Simulation summary

| crystal | space group | theory | result |
|---|---|---|---|
| La₂Ni₃PtSb₄ | P-4m2 | r2SCAN meta-GGA | unscreened plasma energy of the conduction electrons 3.70 eV; lowest bare plasma energy over all polarisations 3.12 eV; position of the lowest plasmon resonance 14.79 eV; solar absorptivity of the opaque material 46 %; luminous transmittance of a 10 nm thick film 30 %; bandwidth of hyperbolic dispersion 0.00 eV |
| La₅AgAu₄ | P4/mmm | r2SCAN meta-GGA | unscreened plasma energy of the conduction electrons 5.10 eV; lowest bare plasma energy over all polarisations 4.64 eV; position of the lowest plasmon resonance 10.44 eV; LSPR quality factor −ε′/ε″ (λ = 633 nm) 0.25; solar absorptivity of the opaque material 38 %; luminous transmittance of a 10 nm thick film 34 % |
| Sc₁₁Rh₄Al₉ | Cmmm | r2SCAN meta-GGA | unscreened plasma energy of the conduction electrons 2.63 eV; lowest bare plasma energy over all polarisations 1.40 eV; position of the lowest plasmon resonance 13.72 eV; LSPR quality factor −ε′/ε″ (λ = 633 nm) 0.08; solar absorptivity of the opaque material 42 %; luminous transmittance of a 10 nm thick film 24 % |
| Rh₄GaAs | Pmc2₁ | r2SCAN meta-GGA | unscreened plasma energy of the conduction electrons 2.49 eV; lowest bare plasma energy over all polarisations 2.32 eV; position of the lowest plasmon resonance 22.46 eV; LSPR quality factor −ε′/ε″ (λ = 633 nm) 0.11; solar absorptivity of the opaque material 39 %; luminous transmittance of a 10 nm thick film 19 % |
| ScTaFeCo | F-43m | r2SCAN meta-GGA | unscreened plasma energy of the conduction electrons 4.18 eV; position of the lowest plasmon resonance 16.40 eV; solar absorptivity of the opaque material 46 %; luminous transmittance of a 10 nm thick film 17 %; interband ε2 averaged over 800–2500 nm 22 |
| LaIr₂PdAl₄ | R-3m | r2SCAN meta-GGA | unscreened plasma energy of the conduction electrons 4.25 eV; lowest bare plasma energy over all polarisations 2.68 eV; position of the lowest plasmon resonance 16.15 eV; LSPR quality factor −ε′/ε″ (λ = 633 nm) 0.18; solar absorptivity of the opaque material 41 %; luminous transmittance of a 10 nm thick film 29 % |
| LaHf₂Ir₂ | I4/mmm | r2SCAN meta-GGA | unscreened plasma energy of the conduction electrons 3.67 eV; lowest bare plasma energy over all polarisations 3.12 eV; position of the lowest plasmon resonance 13.00 eV; LSPR quality factor −ε′/ε″ (λ = 633 nm) 0.01; solar absorptivity of the opaque material 46 %; luminous transmittance of a 10 nm thick film 28 % |
| LaNi2Zn | R-3m | r2SCAN meta-GGA | unscreened plasma energy of the conduction electrons 3.91 eV; lowest bare plasma energy over all polarisations 2.75 eV; position of the lowest plasmon resonance 12.25 eV; LSPR quality factor −ε′/ε″ (λ = 633 nm) 0.11; solar absorptivity of the opaque material 39 %; luminous transmittance of a 10 nm thick film 24 % |
| V₂WRu₉ | R3m | r2SCAN meta-GGA | unscreened plasma energy of the conduction electrons 4.23 eV; position of the lowest plasmon resonance 10.71 eV; LSPR quality factor −ε′/ε″ (λ = 633 nm) 0.06; solar absorptivity of the opaque material 29 %; luminous transmittance of a 10 nm thick film 8 %; bandwidth of hyperbolic dispersion 0.00 eV |
| Y₃Pd₁₂Ag | P4/mmm | r2SCAN meta-GGA | unscreened plasma energy of the conduction electrons 3.80 eV; lowest bare plasma energy over all polarisations 2.90 eV; position of the lowest plasmon resonance 8.38 eV; solar absorptivity of the opaque material 47 %; luminous transmittance of a 10 nm thick film 24 %; bandwidth of hyperbolic dispersion 0.00 eV |
| Y4Ru3Ga | P4/mmm | r2SCAN meta-GGA | unscreened plasma energy of the conduction electrons 4.95 eV; lowest bare plasma energy over all polarisations 4.81 eV; position of the lowest plasmon resonance 11.63 eV; LSPR quality factor −ε′/ε″ (λ = 633 nm) 0.22; solar absorptivity of the opaque material 42 %; luminous transmittance of a 10 nm thick film 33 % |
| Hf₂NiSn | P2₁/m | r2SCAN meta-GGA | unscreened plasma energy of the conduction electrons 3.69 eV; lowest bare plasma energy over all polarisations 2.68 eV; position of the lowest plasmon resonance 16.36 eV; LSPR quality factor −ε′/ε″ (λ = 633 nm) 0.01; solar absorptivity of the opaque material 47 %; luminous transmittance of a 10 nm thick film 37 % |